DFT results

DFT (PBEsol) gives monoclinic AlIn3N3P [Pm, no. 6] a unit cell volume of 129.2 Å³ and a number of atoms in the cell of 8.
hybrid DFT (HSE06) predicts that tetragonal AgIr2Cd3 [P4/mmm, no. 123] has a unit-cell volume of 103.4 Å³ and a number of atoms in the cell of 6.
PET-OMat-S (machine-learned potential) gives tetragonal Ru3TaSi2 [P4/mmm, no. 123] a cell volume of 82.19 Å³, a number of atoms in the cell of 6 and a volume per atom of 13.70 Å³.
r²SCAN+rVV10 predicts that Cs12Cd13Te22 [P2] has a unit-cell volume (47 atoms) of 1866 Å³.
DFT (r2SCAN) gives La2AlCd [P4/mmm] a unit-cell volume of 116.1 Å³ and a number of atoms in the cell of 4.
DFT-LDA gives trigonal Sn2Ge5Si [P3m1, no. 156] a volume of the unit cell of 197.0 Å³ and a number of atoms in the cell of 8.
PET-OMat-S (machine-learned potential) gives tetragonal InAgZr2 [P4mm, no. 99] a volume of the unit cell of 87.38 Å³ and a number of atoms in the cell of 4.
MACE-MPA-0 (machine-learned potential) gives cubic SnPb [Pm-3m, no. 221] a volume of the unit cell (2 atoms) of 59.18 Å³.
r²SCAN+rVV10 predicts that rock-salt CaO has a volume of the unit cell (8 atoms) of 110.2 Å³.
PET-MAD-S 1.6 (machine-learned potential) predicts that monoclinic PtWS2Te2 [Cm, no. 8] has a conventional cell volume of 555.9 Å³, a number of formula units Z of 4 and a volume per atom of 23.16 Å³.
DFT (r2SCAN) gives bcc Sr a unit cell volume (2 atoms) of 111.6 Å³.
r²SCAN-L predicts that monoclinic SrCO3 [P2_1/m, no. 11] has a unit cell volume (10 atoms) of 133.3 Å³ and a volume per atom of 13.33 Å³.